Computed values

compound  space group  system  functional  result
monoclinic (H3O)Cr(H5O2)F5·2H2O  No. 7  -  HSE  computed minimum direct band gap 5.50 eV
tetragonal NiWTa2  No. 123  -  SevenNet-l3i5 (machine-learned potential)  second-order elastic constant C44 65.15 GPa; Poisson's ratio (Voigt–Reuss–Hill average) 0.393; aggregate compressional wave velocity V_P 4.332 km/s; polycrystalline shear wave velocity 1.819 km/s; Θ_D (elastic) 242.9 K
monoclinic Mo2MgO7  No. 14  electron carriers  HSE06 + spin-orbit coupling  thermopower at 300 K for a doping level of 1e+18 cm⁻³ -695 uV/K; thermopower at 300 K for a doping level of 1e+19 cm⁻³ -496 uV/K; thermopower at 300 K for a doping level of 1e+20 cm⁻³ -300 uV/K; thermopower at 300 K for a doping level of 1e+21 cm⁻³ -117 uV/K
orthorhombic Rh13Mg3  No. 38  -  r²SCAN  shortest Rh–Rh bond length 2.62 angstrom; nearest-neighbour Mg–Rh distance 2.64 angstrom
rhombohedral ZrP2S6  No. 146  -  r2SCAN+rVV10  electron DOS effective mass 4.7 m_0; 300 K effective density of conduction-band states N_C 2.6e+20 cm⁻³; energy distance from the lowest conduction band to the next 0.24 eV; hole effective mass m_h* 1.7 m_0; density of states effective mass of holes 5.8 m_0; effective density of states in the valence band at 300 K 3.5e+20 cm⁻³
Rb2VF4  I4/mmm  -  HSE  highest V on-site moment magnitude within atom-centered spheres 2.28 Bohr magnetons
Lu11Y5O24  C2  -  r²SCAN  second-order elastic constant C44 81.5 GPa; second-order elastic constant C55 60.5 GPa; second-order elastic constant C66 79.8 GPa; second-order elastic constant C15 -0.2 GPa; second-order elastic constant C25 0.0 GPa; second-order elastic constant C35 0.0 GPa
Na3LiSn2O6  C2/m  -  r²SCAN  electric field gradient V_zz at Li 0.026 ×10²¹ V/m²; asymmetry parameter of the electric field gradient at Li 0.24; Li quadrupolar coupling constant C_Q (absolute value) 0.025 MHz; highest NQR transition frequency for Li 0.013 MHz; electric field gradient V_zz at Sn 3.66 ×10²¹ V/m²; asymmetry parameter of the electric field gradient at Sn 0.17
rhombohedral GaZnMgBa  No. 160  -  r²SCAN  magnetic moment 0.13 Bohr magnetons per atom
hexagonal MnNbB4  No. 191  -  r²SCAN  shortest B–B bond length 1.75 angstrom; nearest-neighbour Mn–B distance 2.32 angstrom; nearest-neighbour Nb–B distance 2.44 angstrom
monoclinic ScTl4Br7  No. 12  -  r2SCAN + spin-orbit coupling  magnitude of the valence-band spin splitting 0.00 meV; k-linear spin-splitting coefficient of the valence band 0.00 eV Å; conduction-band spin splitting 0.00 meV; linear spin-splitting coefficient of the conduction band 0.00 eV Å
CsZnH3  P21/c  -  r²SCAN  computed minimum direct band gap 3.97 eV
orthorhombic TiAg2Li2S4  No. 21  -  HSE12s+SOC  electron band mass 0.75 m_0
monoclinic Al2SeS2  No. 12  -  r2SCAN+rVV10  hole mass along the b-axis 0.25 m_0; c-axis hole mass m_h,c 3.2 m_0; hole effective mass perpendicular to the bc plane 32 m_0
double perovskite ScKCs2Cl6  -  electron carriers  r2SCAN + spin-orbit coupling  thermopower at 900 K for a doping level of 1e+18 cm⁻³ -817 uV/K; thermopower at 900 K for a doping level of 1e+19 cm⁻³ -619 uV/K; thermopower at 900 K for a doping level of 1e+20 cm⁻³ -420 uV/K; thermopower at 900 K for a doping level of 1e+21 cm⁻³ -219 uV/K
Hf2Pd2Cu2InAl  P-4m2  -  r²SCAN  electric field gradient V_zz at Pd 2.49 ×10²¹ V/m²; asymmetry parameter of the electric field gradient at Pd 0.65; Pd quadrupolar coupling constant C_Q (absolute value) 39.8 MHz; highest NQR transition frequency for Pd 11.2 MHz; electric field gradient V_zz at Cu 0.92 ×10²¹ V/m²; asymmetry parameter of the electric field gradient at Cu 0.72